Computed values

## ordered Zr$_{0.5}$Ti$_{0.5}$O$_2$ [P$\bar{4}$m2, tetragonal]
PET-OMAD-S+D3(BJ) (machine-learned potential) results
volume of the conventional unit cell: 61.03 Å³
number of atoms in the cell: 6

## MnNiO$_3$ [Cmmm, orthorhombic]
r²SCAN+U results
volume of the unit cell: 191.0 Å³
number of formula units Z: 4

## Ga$_2$InNaCl$_8$ [P$\bar{3}$, trigonal]
r²SCAN+rVV10 results
cell volume V: 317.2 Å³
number of atoms in the cell: 12
volume per atom: 26.43 Å³

## Cs2Ca2H2Cl3F [Cmcm]
hybrid DFT (HSE06) results
cell volume V (Z = 4): 1038 Å³

## GdNi2Ge2 [I4/mmm]
DFT-PBEsol results
unit cell volume: 158.0 Å³
number of formula units Z: 2
volume per atom: 15.80 Å³

## NbAu$_3$Se$_3$Te [R3m, rhombohedral]
hybrid DFT (HSE06) results
cell volume V (hexagonal axes, 24 atoms): 694.4 Å³

## Zn$_3$Cu$_2$Sr [Cmcm, orthorhombic]
DFT (r2SCAN) results
volume of the conventional unit cell (Z = 4): 423.1 Å³

## Al$_3$CuRh$_2$ [P$\bar{3}$m1, trigonal]
DFT-PBEsol results
volume of the unit cell: 78.76 Å³
number of atoms in the cell: 6
volume per atom: 13.13 Å³